DFT results

Co2NiRhAl4 (R-3m) / r2SCAN / total spin moment 0.00 μB per formula unit
YSbTe (Pnma) / r²SCAN+rVV10 / net magnetic moment 0.00 μB/formula unit
LaCuSe2 (P21/c) / r²SCAN+rVV10 / magnetic moment 0.00 μB per formula unit
Mn3Sc2O6 (C2/m) / HSE06 / total magnetic moment 5.00 μB/formula unit
BaFeSi4O10 (P4/ncc) / revPBE+D3 (remark: D3 may have made this false) / M_tot per f.u. 4.0 μ_B
Sr3Ca4Ag (P4/mmm) / r2SCAN / net moment per formula unit 0.00 μB
Ca2CdSnS4 (I4/mmm) / vdW-DF-cx / total magnetic moment 0.00 μB per formula unit
Ni4VW3O16 (C2) / r2SCAN (remark: the magnetic order is undecided) / total spin moment 1.00 μB per formula unit